ordered In0.5Ga1.5S2Te [Cm] / DFT-PBEsol / Debye temperature derived from elastic moduli: 213.1 K / alloy formation enthalpy from the I41md parent compounds Ga2S2Te and In2S2Te: 0.039 meV atom⁻¹
TiIr2Ga [I4/mmm], -2% uniaxial strain along [001] / PET-OMat-S (machine-learned potential) / ΔE vs. the undeformed cell: 2.849 meV atom⁻¹ / axial stress under uniaxial loading (tensile positive): -3.116 GPa
TiMo8 [I4/mmm] / DFT-r2SCAN / shear modulus G: 114 GPa / Young's modulus: 297 GPa / Poisson's ratio: 0.30 / D_calc: 9.62 g/cm^3 / bulk modulus B: 252 GPa / A_U: 0.28
La4As3 [I-43d], (110) surface / r²SCAN+rVV10 / specific surface energy: 1.13 J/m2
ordered Rb0.5K0.5InTe2 [I422] / r²SCAN+rVV10 / EFG V_zz (Rb): 3.61 ×10²¹ V/m² / η_Q(Rb): 0.00 / Rb quadrupolar coupling magnitude: 11.6 MHz / position of the highest-frequency peak in the rubidium NQR spectrum: 5.82 MHz / EFG V_zz (K): 1.42 ×10²¹ V/m² / η_Q(K): 0.00
AlMoO(PO4)2 [P4/ncc] / r²SCAN+U / Néel transition temperature: 2.3 K / magnetic transition temperature from mean-field theory (MFT): 4.1 K / T_CW: -3.9 K / spin wave (SW) bandwidth W_SW: 2.2 meV / maximum magnon velocity v_max: 1.4 km s⁻¹ / minimum spin-wave velocity: 0.22 km s⁻¹
Co6BSnPb [P4/nmm] / DFT-r2SCAN (remark: doubtful: it includes the strain energy of another functional's geometry) / total-energy difference E − E(ordered F-43m): -2.094 meV atom⁻¹
BaSrMn2O5 [P4/mmm], at 300 kelvin / r²SCAN+U / κ_ph: 8.6 W/m-K / κ_lat without phonon-isotope scattering: 8.6 W/m-K / κ_L at 100 nm grain size: 5.4 W/m-K / thermal diffusivity α (lattice only): 3.3 mm²/s / constant-volume heat capacity: 2.59 MJ/(m³ K) / heat-capacity-weighted anharmonic linewidth (% of frequency): 1.8